DFT results

Formula; Symmetry; Theory; Bulk modulus [GPa]
GeHf; P21/m, no. 11; r²SCAN; 136